Calculations on Pb2Sn2GeSTe4 [Imm2, orthorhombic] (+0.5% (001) biaxial strain) with GGA-PBEsol yield a directional harmonic mean hole mass ⟨1/mh*⟩⁻¹ of 0.090 m_e, an energy relative to the unstrained structure of 0.515 meV atom⁻¹ and an average in-plane normal stress (+ tensile, − compressive) of 0.656 GPa.